Calculations on orthorhombic AcBr₂I (Cmcm, orthorhombic) with PBEsol yield a lowest optical phonon at the zone centre (negative if imaginary) of 40.99 cm⁻¹, a mean electronic relative permittivity of 4.930 and a long-wavelength refractive index (mean over directions) of 2.220. Calculations on orthorhombic BaIn₂ (Imma, orthorhombic) (ε_biax = +0.75% in the (001) plane) with PBEsol yield a lowest optical phonon at the zone centre (negative if imaginary) of 57.35 cm⁻¹. With SOGGA, we obtain for hcp Cd (P6₃/mmc, hexagonal) (pressure: 6 GPa) (remark: doubtful: the k-mesh, or the interpolation on it, may be too coarse) a lowest optical phonon at the zone centre (negative if imaginary) of 65.14 cm⁻¹. With PBEsol+D3(BJ), we obtain for inverse perovskite Sr₃PbO (ε_biax = +2% in the (110) plane) a lowest optical phonon at the zone centre (negative if imaginary) of 65.27 cm⁻¹. With PBEsol, we obtain for Nb2Cr (I4/mcm) a lowest optical phonon at the zone centre (negative if imaginary) of -81.63 cm⁻¹. With PBEsol, we obtain for monoclinic Mn₂Fe₂PdCo (P2/m, monoclinic) (remark: doubtful) a lowest optical phonon at the zone centre (negative if imaginary) of 109.4 cm⁻¹. With SevenNet-0+D3(BJ) (machine-learned potential), we obtain for orthorhombic ThSeF₂ (Pmmn, orthorhombic) (keeping the ThSF₂ lattice) a lowest optical phonon at the zone centre (negative if imaginary) of 72.03 cm⁻¹. Calculations on monoclinic PdPt₃Te₄ (C2/m, monoclinic) with r2SCAN yield a lowest optical phonon at the zone centre (negative if imaginary) of 40.80 cm⁻¹. Calculations on tetragonal KZn₄P₂As (P4/mmm, tetragonal) (keeping the RbZn₄P₂As lattice) with PBEsol yield a lowest optical phonon at the zone centre (negative if imaginary) of -38.95 cm⁻¹. With PBEsol, we obtain for tetragonal NaCa₂AsO (P4/mmm, tetragonal) a lowest optical phonon at the zone centre (negative if imaginary) of 101.5 cm⁻¹. With PBEsol, we obtain for orthorhombic AuAg₃In₂ (Amm2, orthorhombic) a lowest optical phonon at the zone centre (negative if imaginary) of 66.00 cm⁻¹, an electron-phonon coupling constant λ of 0.350 and an electrons' mean free path at 300 K of 14.56 nm. With PET-OMAD-S (machine-learned potential), we obtain for tetragonal CaPdPtGe₂ (I4̄m2, tetragonal) a lowest optical phonon at the zone centre (negative if imaginary) of 64.34 cm⁻¹.